Calculated properties

1. orthorhombic BCr2 in Fddd, orthorhombic: PBEsol unit-cell volume 438.2 Å³, number of atoms in the cell 48, volume per atom 9.130 Å³
2. UO3 in P212121: HSE06 cell volume V (16 atoms) 220.0 Å³
3. monoclinic Pd3PtSn4 in Pm, monoclinic: r2SCAN unit cell volume 156.0 Å³, number of formula units Z 1
4. triclinic S3Sb16Se21 in P-1, triclinic: r2SCAN+rVV10 cell volume 2206 Å³, number of formula units Z 2
5. rhombohedral AuCV2 in R3m, rhombohedral: PET-OMAD-S (machine-learned potential) cell volume (hexagonal axes, 12 atoms) 145.0 Å³, volume per atom 12.09 Å³
6. tetragonal BeTe2Zn in P-4m2, tetragonal: HSE06 conventional cell volume (4 atoms) 102.2 Å³
7. orthorhombic C2HfSc2 in Immm, orthorhombic: GAM unit cell volume (Z = 2) 152.3 Å³
8. tetragonal Ni2Pd9Te in P4/mmm, tetragonal: MACE-MPA-0 (machine-learned potential) unit cell volume 182.9 Å³, number of atoms in the cell 12, volume per atom 15.24 Å³
9. monoclinic CGe3Pb2 in Cm, monoclinic: MACE-MPA-0 (machine-learned potential) volume of the unit cell (Z = 2) 290.5 Å³
10. orthorhombic Mg3Se2Te in Imm2, orthorhombic: OFR2 unit cell volume 334.8 Å³, number of atoms in the cell 12
11. orthorhombic CRe2SiY in Cmcm, orthorhombic: PBEsol unit cell volume (20 atoms) 305.4 Å³
12. fcc Ti: PBE cell volume V 69.37 Å³, number of atoms in the cell 4, volume per atom 17.34 Å³
13. Hf6Nb2CrIn3 in Cmmm: r2SCAN volume of the conventional unit cell 486.6 Å³, number of formula units Z 2, volume per atom 20.27 Å³
14. triclinic O5TaV in P-1, triclinic: PET-OMAD-S (machine-learned potential) cell volume V 154.2 Å³, number of atoms in the cell 14, volume per atom 11.02 Å³
15. Ba2Rh in P42/mnm: PBEsol volume of the unit cell 230.2 Å³, number of formula units Z 2
16. ScZrN in P-6m2: PET-OMat-S (machine-learned potential) unit cell volume (6 atoms) 96.26 Å³
17. rhombohedral Mn2O9Ra3Ru in R3m, rhombohedral: r2SCAN+U cell volume (hexagonal axes, 45 atoms) 632.2 Å³
18. Fe2OF2 in C2/c: r2SCAN+U cell volume (60 atoms) 703.2 Å³
19. monoclinic As2BiCa4Cd2Sb in Cm, monoclinic: PBEsol unit cell volume (Z = 2) 546.4 Å³
20. tetragonal InLi3Ni4Sc8 in I4/mmm, tetragonal: r2SCAN cell volume (32 atoms) 606.0 Å³, volume per atom 18.94 Å³
21. orthorhombic GdNaO4Ti in Pbcm, orthorhombic: r2SCAN unit cell volume (28 atoms) 353.4 Å³
22. Ti6O in P-31m: GFN1-xTB (tight binding) unit cell volume 110.8 Å³, number of atoms in the cell 7
23. rhombohedral BrHSZr in R3m, rhombohedral: SevenNet-l3i5+D3(BJ) (machine-learned potential) conventional cell volume (hexagonal axes) 221.2 Å³, number of formula units Z 3
24. monoclinic KSb in P21/c, monoclinic: PET-OMat-S (machine-learned potential) unit cell volume 639.8 Å³, number of formula units Z 8